Simulation summary

DFT (r2SCAN) predicts that SmPtGa3 (space group I-4m2) has a cell volume V (Z = 2) of 191.6 Å³ and a volume per atom of 19.16 Å³.
hybrid DFT (HSE06) predicts that CaZr2SO8 (space group Cmmm) has a cell volume V (24 atoms) of 271.7 Å³.
EAM (force field) gives ordered W0.5Mo0.5 (space group Imma) a cell volume V of 127.0 Å³ and a number of atoms in the cell of 8.
PET-OMat-S (machine-learned potential) gives calcium difluoride (CaF2) (space group P42/mnm) a cell volume V (6 atoms) of 98.73 Å³.
MS2 gives LiZrPdAl (space group F-43m) a cell volume V of 253.1 Å³, a number of formula units Z of 4 and a volume per atom of 15.82 Å³.
DFT (PBE) gives HfZr3Si3Ge (space group Pm) a cell volume V of 143.3 Å³ and a number of atoms in the cell of 8.
DFT (LDA) predicts that CeS (space group Fm-3m) has a cell volume V (Z = 4) of 172.6 Å³.
DFT (PBEsol) gives HgAl4Sb4Te (space group Cm) a cell volume V of 604.8 Å³ and a number of atoms in the cell of 20.
CHGNet 0.3.0 (machine-learned potential) predicts that L12 PdCu3 has a cell volume V of 51.18 Å³ and a number of formula units Z of 1.
PBE0 predicts that NaMgZnAlS4 (space group I-4) has a cell volume V of 352.0 Å³ and a number of formula units Z of 2.
DFT (PBEsol) predicts that VFeSb (space group F-43m) has a cell volume V (12 atoms) of 187.4 Å³.
r²SCAN+rVV10 predicts that β-GaO(OH) (space group Pmn21) has a cell volume V (Z = 2) of 62.40 Å³ and a volume per atom of 7.800 Å³.